Calculated properties

[DFT (LDA)] Au2Sn [I4/mmm]: average DOS within approximately ±0.2 eV of the Fermi level = 0.258 states/eV per atom, Fermi velocity averaged over the Fermi surface = 11.44 10⁵ m/s
[DFT-PBEsol] TiNbAs [P4/nmm, no. 129]: average DOS within approximately ±0.2 eV of the Fermi level = 0.665 states/eV per atom, direction-averaged ωp = 3.876 eV, in-plane Drude plasma frequency = 4.379 eV, Drude plasma frequency for light polarized along c = 2.594 eV, directionally averaged resistivity–mean free path product = 15.02 10⁻¹⁶ Ω m², (ρλ)_ab = 12.62 10⁻¹⁶ Ω m²
[r2SCAN+SOC] TaIr2Cu (100) surface [I4/mmm, no. 139], 5.9 Å thick: average DOS within approximately ±0.2 eV of the Fermi level = 0.726 states/eV per atom
[HISS] CaCu3Si [I4mm, no. 107], in the CaPt3Si lattice: average DOS within approximately ±0.2 eV of the Fermi level = 0.346 states/eV per atom